{"compound": "amorphous GeSbTeSe (atomic ratio Ge:Sb:Te:Se = 23:18:48:11)", "method": "r2SCAN+rVV10", "remark": "a learned potential made the glass", "density [g/cm³]": 5.48}